Simulation summary

Calculations on SrBiAsO6 [P312] (-2.4% (0001) biaxial strain) with PET-OMAD-S (machine-learned potential) yield a lowest optical phonon at the zone centre (negative if imaginary) of 103.2 cm⁻¹.
With DFT-PBEsol, we obtain for YScAg4 [C2/m] a lowest optical phonon at the zone centre (negative if imaginary) of 78.85 cm⁻¹.